Calculations on Hf3TaAu8 (space group Immm) with r²SCAN yield a conventional cell volume of 430.6 Å³ and a number of atoms in the cell of 24.
Calculations on Al3 Ca2 Pt2 Sn1 (space group Cm) with r²SCAN yield a conventional cell volume of 327.2 Å³, a number of atoms in the cell of 16 and a volume per atom of 20.45 Å³.
With r²SCAN, we obtain for Al4 As1 Ga1 N2 P4 (space group Cm) a conventional cell volume (Z = 2) of 417.3 Å³.
Calculations on Cl6 Cs2 Ge1 Pb1 (space group Fm3̄m) with SevenNet-0+D3(BJ) (machine-learned potential) yield a conventional cell volume (Z = 4) of 1314 Å³.